According to r2SCAN, Dy5Au2Bi (I4/mcm) has a shortest Dy–Au distance of 2.99 Å and a shortest Dy–Bi distance of 3.26 Å. According to r2SCAN, CdNiTh (Cmcm, #63) has an unscreened free-electron (Drude) plasma energy of 4.15 eV, a minimum Drude plasma frequency over polarization directions of 2.70 eV, a lowest-energy plasmon of 13.07 eV, a LSPR quality factor −ε′/ε″ (λ = 633 nm) of 0.17, a solar absorptance of an opaque sample of 38 % and a fraction of daylight transmitted by a 10-nm-thick film of 20 %.